CoSnF6·6H2O (space group P-1) by r2SCAN+U+rVV10 => sizes of spin moments (with spin-orbit coupling, Co) 2.65 μB, net spin moment (with spin-orbit coupling) 3.00 μB per formula unit
Ce4NpS10 (space group I4/m) by r2SCAN => sizes of spin moments (with spin-orbit coupling, Np) 2.78 μB
Y2IrO6 (space group P21/c) by r2SCAN => sizes of spin moments (with spin-orbit coupling, Ir) 1.06 μB, sizes of spin moments (with spin-orbit coupling, O) 0.16 μB
MnSb4O6Cl2 (space group P212121) by r2SCAN+U => sizes of spin moments (with spin-orbit coupling, Mn) 4.20 μB, net spin moment (with spin-orbit coupling) 2.50 μB per formula unit
TlCeMgS3 (space group Pnma) by r2SCAN+rVV10 => sizes of spin moments (with spin-orbit coupling, Ce) 0.98 μB, net spin moment (with spin-orbit coupling) 0.99 μB per formula unit
V3TeI4Cl3 (space group Cm) by r2SCAN+U+rVV10 => sizes of spin moments (with spin-orbit coupling, Te) 0.27 μB, net spin moment (with spin-orbit coupling) 6.04 μB per formula unit
Ac2CuPdO6 (space group P21/c) by r2SCAN+U => sizes of spin moments (with spin-orbit coupling, Cu) 0.65 μB
Li2PbOsCl8 (space group P-1) by r2SCAN+rVV10 => sizes of spin moments (with spin-orbit coupling, Os) 1.06 μB
Na4Ce3BiS8 (space group R-3m) by r2SCAN => sizes of spin moments (with spin-orbit coupling, Ce) 0.98 μB, net spin moment (with spin-orbit coupling) 0.99 μB per formula unit
NiPtIrO6 (space group P-31c) by r2SCAN+U => sizes of spin moments (with spin-orbit coupling, Ni) 1.65 μB, sizes of spin moments (with spin-orbit coupling, Ir) 0.85 μB, sizes of spin moments (with spin-orbit coupling, O) 0.17 μB, net spin moment (with spin-orbit coupling) 0.74 μB per formula unit
RbTiSnCl6 (space group C2) by r2SCAN+U+rVV10 => sizes of spin moments (with spin-orbit coupling, Ti) 0.83 μB, net spin moment (with spin-orbit coupling) 1.00 μB per formula unit
Y2Fe2Rh2IrB4 (space group Fmmm) by r2SCAN => sizes of spin moments (with spin-orbit coupling, Fe) 2.20 μB
K2AuU2Se6 (space group C2/m) by r2SCAN+rVV10 => sizes of spin moments (with spin-orbit coupling, U) 1.56 μB
TlCrBr3 (space group Pm-3m) by r2SCAN+U+rVV10 => sizes of spin moments (with spin-orbit coupling, Cr) 3.66 μB, net spin moment (with spin-orbit coupling) 4.00 μB per formula unit
PbNp2Br8 (space group C2/m) by r2SCAN+rVV10 => sizes of spin moments (with spin-orbit coupling, Np) 3.65 μB, net spin moment (with spin-orbit coupling) 7.77 μB per formula unit
NpRu2 (space group Fd-3m) by r2SCAN => sizes of spin moments (with spin-orbit coupling, Np) 3.30 μB, sizes of spin moments (with spin-orbit coupling, Ru) 0.78 μB, net spin moment (with spin-orbit coupling) 2.17 μB per formula unit
MgMn2Te4 (space group Fd-3m) by r2SCAN+rVV10 => sizes of spin moments (with spin-orbit coupling, Mn) 4.14 μB, net spin moment (with spin-orbit coupling) 8.05 μB per formula unit
Cs5IrO6 (space group C2/m) by r2SCAN => sizes of spin moments (with spin-orbit coupling, Ir) 0.69 μB, net spin moment (with spin-orbit coupling) 1.84 μB per formula unit
MgHfCoRh (space group P4mm) by r2SCAN => sizes of spin moments (with spin-orbit coupling, Co) 1.11 μB
K2BaAm2O7 (space group I4/mmm) by r2SCAN => sizes of spin moments (with spin-orbit coupling, Am) 3.57 μB
FePdPt2 (space group P4/mmm) by r2SCAN => sizes of spin moments (with spin-orbit coupling, Fe) 3.34 μB, sizes of spin moments (with spin-orbit coupling, Pd) 0.19 μB, sizes of spin moments (with spin-orbit coupling, Pt) 0.34 μB, net spin moment (with spin-orbit coupling) 4.08 μB per formula unit
AuCrGeSe3 (space group Cmcm) by r2SCAN => sizes of spin moments (with spin-orbit coupling, Cr) 2.93 μB
Zr3Ti2Sb3 (space group P63/mcm) by r2SCAN => sizes of spin moments (with spin-orbit coupling, Ti) 0.45 μB
NpCl2F (space group Cm) by r2SCAN+rVV10 => sizes of spin moments (with spin-orbit coupling, Np) 3.35 μB, net spin moment (with spin-orbit coupling) 3.88 μB per formula unit
LaNpCl6 (space group P-6) by r2SCAN+rVV10 => sizes of spin moments (with spin-orbit coupling, Np) 3.63 μB
NaTl2MnCl5 (space group Cmc21) by r2SCAN+U+rVV10 => sizes of spin moments (with spin-orbit coupling, Mn) 4.51 μB
Fe4Ir2GaSi (space group P-4m2) by r2SCAN => sizes of spin moments (with spin-orbit coupling, Ir) 0.32 μB, net spin moment (with spin-orbit coupling) 10.82 μB per formula unit
Ra2U2O7 (space group Imma) by r2SCAN+U => sizes of spin moments (with spin-orbit coupling, U) 0.82 μB
K2Ni2HfSe4 (space group P-1) by r2SCAN => sizes of spin moments (with spin-orbit coupling, Ni) 0.85 μB
BaCuAmS3 (space group Cmcm) by r2SCAN => sizes of spin moments (with spin-orbit coupling, Am) 5.67 μB, net spin moment (with spin-orbit coupling) 5.85 μB per formula unit
CaTaAs2 (space group R-3m) by r2SCAN => sizes of spin moments (with spin-orbit coupling, Ta) 0.28 μB
Mg5NiPt6 (space group Immm) by r2SCAN => sizes of spin moments (with spin-orbit coupling, Ni) 0.88 μB